Simulation summary

With r2SCAN+rVV10 with HSE06 band edges, we obtain for interstitial O in TiSnO$_3$ in P2$_1$/m (in the growth regime where the defect forms most readily) a formation energy with Fermi level in mid gap of 1.29 eV. With r²SCAN, we obtain for Ba$_2$CeRhO$_6$ in Fm$\bar{3}$m a nearest neighbours (Rh–O) of 1.99 Å, a nearest neighbours (Ce–O) of 2.21 Å and a nearest neighbours (Ba–O) of 2.97 Å. With GGA-PBEsol, we obtain for SnSi$_5$C$_4$Ge$_2$ in P3m1 a density of states within about 0.4 eV of the Fermi level of 0.182 states/eV per atom, a shear modulus (Hill average) of 35.55 GPa, a Young's modulus (Hill average) of 97.70 GPa, an elastic constant C11 of 198.4 GPa, an elastic constant C12 of 61.75 GPa and an elastic constant C13 of 97.45 GPa. Calculations on Fr$_4$Mn$_3$F$_{10}$ in I4/mmm with r2SCAN+U shifted to the HSE06 gap yield a refractive index at long wavelengths of 1.62, an electronic permittivity of 2.61, a refractive index at 589 nm of 1.63, a birefringence at long wavelengths of 0.000, a birefringence at 589 nm of 0.000 and a Abbe number of 70.